Within r2SCAN, ZnSc3N2 in P63/mmc is found to have a resistivity times mean free path along worst axis of 62.7 ×10⁻¹⁶ Ω m² and a spin polarisation of current of 18 %.
Cs3Re2OCl10 in I4/mmm was studied in r2SCAN+rVV10, where its field gradient Vzz (Re) equals 26.4 ×10²¹ V/m², its field gradient's asymmetry (Re) equals 0.21, its quadrupole coupling size (Re) equals 1239 MHz, its highest NQR line (Re) equals 368 MHz, its field gradient Vzz (O) equals -4.28 ×10²¹ V/m² and its field gradient's asymmetry (O) equals 0.15.
Within r2SCAN, LaCuZn11 in C2/m is found to have a states at the Fermi level per eV per atom of its element (La 5d) of 0.70, a states at the Fermi level per eV per atom of its element (La 4f) of 0.078, a states at the Fermi level per eV per atom of its element (Cu 3d) of 0.070 and a states at the Fermi level per eV per atom of its element (Zn 3d) of 0.006.
LaMgCu in C2/m was studied in r2SCAN, where its resistivity times mean free path along worst axis equals 32.3 ×10⁻¹⁶ Ω m².
Ti3Si2(310) in P4/mbm was studied in r2SCAN, where its surface energy equals 2.37 J/m².
Within r2SCAN, Ni3Pt in I4/mmm is found to have a rms displacement along one axis at 298 K (Ni) of 0.070 Å and a rms displacement along one axis at 298 K (Pt) of 0.062 Å.
Within r2SCAN with HSE06 band edges, substitutional indium on the silicon site (In(Si)) in NaSi in C2/c (Wyckoff position 8f (0.06, 0.2, 0.69), at the chemical potential limit most favorable to the defect) is found to have a formation energy with Fermi level in mid gap of 0.93 eV.
Within r2SCAN+U, CrRhTaO6 in P42nm is found to have a states at the Fermi level of 0.087 per eV per atom.